SrIr4Ga2Ge4 (space group I-42m), (001) surface, 13.4 Å film by OFR2 (remark: doubtful: it includes the strain energy of another functional's geometry) -> E_surf 1.75 J/m²
D03 TaW₃(110) slab by DFT (r2SCAN) -> E_surf 3.38 J/m²
NiCu₂Al₃(101) slab (space group P4/mmm), 11.2 Å film by vdW-DF3-opt1 (remark: doubtful: it includes the strain energy of another functional's geometry) -> E_surf 1.71 J/m²
Al₂CO(101) slab (space group I4̄2d) by DFT (r2SCAN) -> E_surf 2.22 J/m²
Ti₃Ni₄Zn(0001) slab (space group R3̄m), terminated by half a layer of Zn over Ni by DFT (r2SCAN) -> E_surf 1.83 J/m²
SrGe₂(010) slab (space group Pnma) by DFT (r2SCAN) -> E_surf 0.55 J/m²
LaAu₃In₄(112) slab (space group P4/mmm) by r²SCAN+rVV10 -> E_surf 0.95 J/m²
Ca₃ZnO(111) slab (space group Cmcm) by DFT (r2SCAN) -> E_surf 0.55 J/m²
Ni₃B(201) slab (space group Pnma), no spin by r²SCAN+rVV10 -> E_surf 2.93 J/m²
CaPdCuGa2 (space group I-4m2), (100) surface, 8.5 Å film by hybrid DFT (HSE06) (remark: doubtful: it includes the strain energy of another functional's geometry) -> E_surf 0.98 J/m²
Na₅Bi₆Te₁₂(207) slab (space group P2/m) by r²SCAN+rVV10 (remark: may be polar) -> E_surf 0.34 J/m²
InCdTiCl6 (space group P312), (11-20) surface, 9.9 Å film by DFT (PBEsol) -> E_surf 0.18 J/m²